At the r2SCAN+rVV10 level, a two-layer CoSb2O3Br2 slab (remark: this method failed a lab check: normal stiffness) shows an out-of-plane interlayer stiffness of 41.3 GPa/nm.
At the r2SCAN+rVV10 level, a two-layer MnGeTe3 slab shows an out-of-plane interlayer stiffness of 46.4 GPa/nm, a shear stiffness per unit area of 9.28 GPa/nm and a spacing between the closest atomic planes of the two layers of 3.29 Å.